Simulation summary

Calculations on Mg30MnFeO32 in Pmmm (at 600 K) with r2SCAN+U yield an upper cut-off frequency enclosing 50% of the integrated spectral thermal conductivity κ(ω) of 95 cm^-1 and an upper cut-off frequency enclosing 90% of the integrated spectral thermal conductivity κ(ω) of 324 cm^-1.

With r2SCAN meta-GGA, we obtain for La3CuGeS7 in P63 (at a temperature of 300 K) an upper cut-off frequency enclosing 50% of the integrated spectral thermal conductivity κ(ω) of 37 cm^-1 and an upper cut-off frequency enclosing 90% of the integrated spectral thermal conductivity κ(ω) of 76 cm^-1.

Calculations on Ba2CaAl2P4 in C2/m (at a temperature of 600 K) with r2SCAN+rVV10 yield an upper cut-off frequency enclosing 50% of the integrated spectral thermal conductivity κ(ω) of 54 cm^-1 and an upper cut-off frequency enclosing 90% of the integrated spectral thermal conductivity κ(ω) of 201 cm^-1.

Calculations on Zn3BeS4 in R3m (at 600 K) with r2SCAN meta-GGA yield an upper cut-off frequency enclosing 50% of the integrated spectral thermal conductivity κ(ω) of 55 cm^-1 and an upper cut-off frequency enclosing 90% of the integrated spectral thermal conductivity κ(ω) of 132 cm^-1.

Calculations on ZrIrBi in F-43m (at a temperature of 600 K) with r2SCAN meta-GGA yield an upper cut-off frequency enclosing 50% of the integrated spectral thermal conductivity κ(ω) of 55 cm^-1 and an upper cut-off frequency enclosing 90% of the integrated spectral thermal conductivity κ(ω) of 101 cm^-1.

Calculations on BiMnInO6 in P-31c (at 600 K) with r2SCAN+U yield an upper cut-off frequency enclosing 50% of the integrated spectral thermal conductivity κ(ω) of 64 cm^-1 and an upper cut-off frequency enclosing 90% of the integrated spectral thermal conductivity κ(ω) of 192 cm^-1.

With r2SCAN+rVV10, we obtain for CrPS4 in P-1 (at a temperature of 600 K) an upper cut-off frequency enclosing 50% of the integrated spectral thermal conductivity κ(ω) of 53 cm^-1 and an upper cut-off frequency enclosing 90% of the integrated spectral thermal conductivity κ(ω) of 198 cm^-1.

With r2SCAN+U, we obtain for BaNi3FeO8 in C2/m (at 600 K) an upper cut-off frequency enclosing 50% of the integrated spectral thermal conductivity κ(ω) of 125 cm^-1 and an upper cut-off frequency enclosing 90% of the integrated spectral thermal conductivity κ(ω) of 277 cm^-1.

With r2SCAN meta-GGA, we obtain for chalcopyrite MgSiN2 in I-42d (at 300 K) an upper cut-off frequency enclosing 50% of the integrated spectral thermal conductivity κ(ω) of 139 cm^-1 and an upper cut-off frequency enclosing 90% of the integrated spectral thermal conductivity κ(ω) of 328 cm^-1.

Calculations on Ba5Sb4 in Cmce (at 300 K) with r2SCAN+rVV10 yield an upper cut-off frequency enclosing 50% of the integrated spectral thermal conductivity κ(ω) of 26 cm^-1 and an upper cut-off frequency enclosing 90% of the integrated spectral thermal conductivity κ(ω) of 79 cm^-1.

With r2SCAN meta-GGA, we obtain for InAsO3 in R3m (at a temperature of 300 K) an upper cut-off frequency enclosing 50% of the integrated spectral thermal conductivity κ(ω) of 42 cm^-1 and an upper cut-off frequency enclosing 90% of the integrated spectral thermal conductivity κ(ω) of 103 cm^-1.

Calculations on Li5AlO4 in Pmmn (at 600 K) with r2SCAN meta-GGA yield an upper cut-off frequency enclosing 50% of the integrated spectral thermal conductivity κ(ω) of 111 cm^-1 and an upper cut-off frequency enclosing 90% of the integrated spectral thermal conductivity κ(ω) of 297 cm^-1.

With r2SCAN+U, we obtain for Li2Ni3AsO8 in R-3 (at 600 K) an upper cut-off frequency enclosing 50% of the integrated spectral thermal conductivity κ(ω) of 90 cm^-1 and an upper cut-off frequency enclosing 90% of the integrated spectral thermal conductivity κ(ω) of 213 cm^-1.

Calculations on AgIrTeO6 in P-31c (at a temperature of 600 K) with r2SCAN meta-GGA yield an upper cut-off frequency enclosing 50% of the integrated spectral thermal conductivity κ(ω) of 53 cm^-1 and an upper cut-off frequency enclosing 90% of the integrated spectral thermal conductivity κ(ω) of 154 cm^-1.

Calculations on Mn5CrO12 in C2/m (at a temperature of 300 K) with r2SCAN+U+rVV10 yield an upper cut-off frequency enclosing 50% of the integrated spectral thermal conductivity κ(ω) of 146 cm^-1 and an upper cut-off frequency enclosing 90% of the integrated spectral thermal conductivity κ(ω) of 316 cm^-1.